We ran r²SCAN+rVV10 on PdPt3Te8 (space group No. 12) and found that its principal component of the electric field gradient at the palladium site is 2.18 ×10²¹ V/m², its Pd quadrupolar coupling constant CQ (absolute value) is 34.8 MHz and its position of the highest-frequency peak in the palladium NQR spectrum is 10.4 MHz. When V4InAlC2 (space group No. 187) is calculated with DFT-r2SCAN, the elastic modulus c11 is 338 GPa, the elastic modulus c12 is 74.2 GPa, the elastic modulus c13 is 107 GPa, the elastic modulus c33 is 313 GPa and the elastic modulus c44 is 133 GPa. When Rh3Zn2Si (space group No. 65) is calculated with DFT-r2SCAN, the mean interband ε″ (800–2500 nm) is 19. When LaSn(010) surface (space group No. 63) (outermost layer La, subsurface Sn) is calculated with DFT-r2SCAN, the γ_surf is 0.66 J/m2. When KAgSe (space group Cmcm) is calculated with DFT-HSE06, the computed minimum direct band gap is 2.985 eV. When V6FePt (space group Pm-3) is calculated with DFT-r2SCAN, the ΘCW is -137 K and the energy width of the spin-wave spectrum is 73 meV. When MnThSe3 (space group No. 63) is calculated with DFT-r2SCAN, the conduction-band effective mass is 1.10 m₀. When LiZn2F5 (space group No. 63) is calculated with DFT-r2SCAN, the mean Bader charge on lithium atoms is 0.92 e, the mean Bader charge on zinc atoms is 1.52 e and the mean Bader charge on fluorine atoms is -0.79 e. We ran DFT-r2SCAN on Sr2CuHfS5 (space group No. 36) and found that its Cu–S nearest-neighbor distance is 2.22 angstrom, its Hf–S nearest-neighbor distance is 2.49 angstrom and its Sr–S nearest-neighbor distance is 2.93 angstrom. When MoF5 (space group No. 15) is calculated with r²SCAN+U+rVV10, the hole effective mass at 5° from [101] is 6.6 m₀ and the hole effective mass at 15° from [10−1] is 11 m₀. We ran DFT-r2SCAN on V2As (space group Cmce) and found that its density of electronic states at εF is 0.46 per eV per atom. When C12H17NO4S (space group No. 4) is calculated with r²SCAN+rVV10, the N 2p orbital occupancy per atom is 3.6, the centre of gravity of the occupied N 2p states with respect to the top of the valence band is -4.58 eV, the S 3p orbital occupancy per atom is 1.6 and the centre of gravity of the occupied S 3p states with respect to the top of the valence band is -7.02 eV. We ran r²SCAN+rVV10 on C9H24Al2N2 (space group P2/c) and found that its Al quadrupolar coupling constant CQ (absolute value) is 22.1 MHz and its position of the highest-frequency peak in the aluminum NQR spectrum is 6.56 MHz. We ran DFT-HSE06 on MgTi2O4 (space group No. 1) and found that its computed direct band gap is 2.27 eV. When La2NiTiO6 (space group P21/c) is calculated with r²SCAN+U, the r.m.s. amplitude of vibration of lanthanum parallel to the a axis at 298 K is 0.073 angstrom, the square root of the b-axis mean-square displacement of La at 298 K is 0.077 angstrom, the rms displacement of La along c at 298 K is 0.072 angstrom, the r.m.s. amplitude of vibration of nickel parallel to the a axis at 298 K is 0.062 angstrom, the square root of the b-axis mean-square displacement of Ni at 298 K is 0.063 angstrom and the rms displacement of Ni along c at 298 K is 0.062 angstrom. We ran DFT-r2SCAN on CaZnSn (space group No. 194) (remark: metallic, and in good metals electrons carry most of the heat) and found that its Pugh's ratio B/G is 1.28, its speed of sound (longitudinal) is 4.38 km s⁻¹, its transverse sound velocity is 2.71 km s⁻¹, its Debye sound velocity vD is 2.99 km s⁻¹, its Debye temperature is 304 K and its minimum phonon thermal conductivity is 0.64 W/m-K.